r²SCAN run on Mn9Cu3Ga4 in No. 123 finished: volume of the conventional unit cell (Z = 1) = 224.3 Å³, volume per atom = 14.02 Å³
r²SCAN run on Pb3CuSiSe4Br3 in No. 173 finished: cell volume V (Z = 2) = 675.1 Å³
GGA-PBEsol run on Mn2FePt9 in No. 164 finished: cell volume V = 173.7 Å³, number of atoms in the cell = 12, volume per atom = 14.48 Å³
MACE-MPA-0 (machine-learned potential) run on LaRh2B2P in No. 139 finished: unit cell volume = 181.3 Å³, number of formula units Z = 2, volume per atom = 15.11 Å³